MgHg3S4 in P-43m, (110) surface, ending in half a plane of Hg2S2 over MgHgS2 / r2SCAN+rVV10 / energy of occupied surface states above the valence band maximum: 0.56 eV / mean in-plane tensile surface stress: 0.2 N/m
ordered Rb0.5K0.5PbP in P3m1 / GGA-PBEsol / C13: 14.34 GPa / C33: 33.23 GPa / C44: 13.49 GPa / polycrystalline Poisson's ratio ν (Hill average): 0.251 / longitudinal wave velocity of the polycrystalline aggregate: 2.890 km s⁻¹ / speed of sound (shear waves, polycrystal): 1.666 km s⁻¹
Sc3Pd4Ga2 in C2/m / r²SCAN / imaginary part of the interband dielectric function at 3 eV: 12 / imaginary part of the interband dielectric function at 5 eV: 9.1
Mg4TiZn5 in P4/mmm / r²SCAN / absorption cross section per particle volume (C_abs/V) for a small sphere immersed in water, 400 to 700 nm: 11 μm²/μm³ / absorption cross section per particle volume (C_abs/V) for a small sphere immersed in water, 700 to 1350 nm: 2.7 μm²/μm³
Zr2Zn in Cmcm / r²SCAN / ΔE_f: -0.16 eV atom⁻¹
Hf2TaPt9 in P4/mmm / r²SCAN / Fermi-level DOS projected onto Hf 5d orbitals (per eV per Hf atom): 0.40 / Fermi-level DOS projected onto Ta 5d orbitals (per eV per Ta atom): 2.30 / Fermi-level DOS projected onto Pt 5d orbitals (per eV per Pt atom): 0.22
BaCrThN4 in P21/m / r²SCAN / energy above hull (E_hull): 6 meV per atom / cohesive energy: 5.61 eV atom⁻¹ / crystallographic density D_x: 6.65 g/cc / formation energy E_f calculated with spin–orbit coupling (SOC): -1.236 eV atom⁻¹
Rb2YAcSe4 in P2/m / r2SCAN+rVV10 / n-type DOS effective mass: 0.86 mₑ / effective density of states in the conduction band at 300 K: 2e+19 cm⁻³ / energy of the next conduction band above the lowest one: 0.06 eV / effective mass of holes: 0.95 mₑ / valence-band density-of-states effective mass: 1.3 mₑ / effective density of states for holes at T = 300 K: 3.6e+19 cm⁻³
Ca3Al2As4 in C2/c, interstitial As / r2SCAN with HSE06 band edges / free-to-bound emission linewidth at 300 K (electron capture in charge state 0): 0.33 eV
InF in Pnma / r2SCAN+rVV10 / plasma frequency: 1.86 eV / rms electron group velocity at E_F: 5.83 ×10⁵ m/s / λ × ρ_0: 92.9 ×10⁻¹⁶ Ω m² / smallest intraband plasma frequency: 1.09 eV / maximum plasma frequency: 2.23 eV / best-axis ρλ: 71.1 ×10⁻¹⁶ Ω m²
Rh2GaSi in P4/mmm / r²SCAN / minimum rhodium–silicon bond distance d_min: 2.48 Å / minimum rhodium–gallium bond distance d_min: 2.72 Å
Ti6Ga3N2 in P63/mcm / r²SCAN / magnetization M: 0.00 Bohr magnetons per atom
C12H12Br2MnN4O2 in C2/c / HSE / calculated bandgap energy: 2.71 eV
Ca6As2N in P21/c / r2SCAN+rVV10 / volume magnetization μ_0M: 0.050 T / spin polarization ratio at the Fermi level: 99 %
AgAlTeSe in Cc / r2SCAN+rVV10 / number of electrons in occupied 4d states per Ag atom: 9.9 / DOS-weighted average of E − E_VBM over occupied Ag 4d states: -3.40 eV / number of electrons in occupied 3p states per Al atom: 1.7 / number of electrons in occupied 5s states per Te atom: 1.7 / DOS-weighted average of E − E_VBM over occupied Te 5s states: -11.14 eV / number of electrons in occupied 5p states per Te atom: 4.6
Hf3TaAl2C2 in P3m1 / r²SCAN / ΔE_f: -0.72 eV atom⁻¹
ZnPtF6(01-12) [R-3] on a LaAlO3(10-14) [R-3c] substrate / r2SCAN+rVV10 / separation work: 1.41 J/m^2 / shortest nearest-neighbor distance across the interface: 1.89 Å / interfacial dipole: 1.59 eV
PdNi8 in I4/mmm / r²SCAN / lowest optical phonon frequency at Γ (imaginary shown as negative): 152.5 cm⁻¹
BaGd2O4 in Fd-3m, (111) surface plane, half a plane of Gd termination above Ba / r²SCAN / local magnetic moment of the topmost Gd atoms: 6.72 μ_B
ZrMn5Al7 in Cm / r²SCAN / 44 component of the elastic stiffness tensor in Voigt notation: 71.3 GPa / 55 component of the elastic stiffness tensor in Voigt notation: 82.3 GPa / 66 component of the elastic stiffness tensor in Voigt notation: 63.6 GPa / 15 component of the elastic stiffness tensor in Voigt notation: 26.4 GPa / 25 component of the elastic stiffness tensor in Voigt notation: -9.0 GPa / 35 component of the elastic stiffness tensor in Voigt notation: 5.3 GPa
ThSe2(100) [Pnma]/Ge(100) [Fd-3m] heterojunction / r2SCAN+rVV10 with HSE06 band edges / valence band offset ΔE_v (positive if lower in Ge): -1.28 eV / conduction band offset ΔE_c (positive if lower in Ge): -0.896 eV
TmAlSi in Cmcm / r²SCAN (remark: metallic, and in good metals electrons carry most of the heat) / Pugh's ductility index (B/G): 1.38 / longitudinal speed of sound: 5.44 km s⁻¹ / shear sound velocity: 3.30 km s⁻¹ / average sound speed v_avg: 3.65 km s⁻¹ / characteristic Debye temperature Θ: 409 K / κ_min: 0.95 W m⁻¹ K⁻¹
TaNbAuZn in Cmm2 / r²SCAN / unscreened intraband plasma energy: 5.15 eV / smallest principal Drude plasma energy ħω_p: 4.33 eV / energy of the lowest plasmon mode: 16.81 eV / negative of the ratio of the real to the imaginary part of the permittivity at 633 nm: 0.25 / opaque-surface solar absorptance α_sol: 36 % / luminous transmittance of a 10 nm thick film: 22 %
K3Ag3As2 in R-3m, for T = 300 K / r2SCAN+rVV10 / κ_lat: 0.95 W m⁻¹ K⁻¹ / lattice thermal conductivity κ_pure of isotopically pure material: 0.95 W m⁻¹ K⁻¹ / lattice thermal conductivity at a grain size of 100 nm: 0.81 W m⁻¹ K⁻¹ / lattice component of thermal diffusivity: 0.63 mm²/s / C_V/V: 1.50 MJ/(m³ K) / specific-heat-weighted anharmonic phonon linewidth in percent of frequency: 3.4
Co2B in I4/mcm / optB86b-vdW / length of lattice vector a: 4.930 Å / cell parameter along the c axis: 4.229 Å; vs measured: a = 5.01, c = 4.21 Å (CuAl2 type (C16))
Zr5Bi3N in P63/mcm / r²SCAN / reflectance at a wavelength of 450 nm: 48 % / reflectance at a wavelength of 550 nm: 50 % / reflectance at a wavelength of 633 nm: 53 % / reflectance at a wavelength of 650 nm: 53 %
Cs2PbCdF6 in Fm-3m / r2SCAN shifted to the HSE06 gap / direct absorption edge (α = 10 μm⁻¹): 5.98 eV / coefficient of direct absorption for 589 nm light: 0.00 per μm / ideal solar cell efficiency η (thickness L = 0.5 μm, direct absorption): 0.0 %
Au(111) [Fm-3m]/CaO2H2(0001) [P-3m1] interface / r2SCAN+rVV10 with HSE06 band edges (remark: this method failed a lab check: a barrier's change between two metals on one substrate) / electron injection barrier: 4.57 eV / hole injection barrier: 1.57 eV
BaWO4 in C2/c, Ge substituting for O, 1 in 16 / r²SCAN / energy of substitution: 7.50 eV
Sc2Te3 in Fddd, external pressure of 0.5 GPa / r²SCAN / calculated minimum direct band gap: 0.306 eV
BaMn(SeO4)2 in R-3 / r2SCAN+U / 15 component of the elastic stiffness tensor in Voigt notation: 0.1 GPa
ordered InP0.5Sb0.5 in I-42d / r²SCAN (remark: without LO-TO splitting) / ω_max(Γ): 309 cm⁻¹